CsCuS (space group Cmcm) was studied in HSE06, where its volume equals 35 Å³/atom.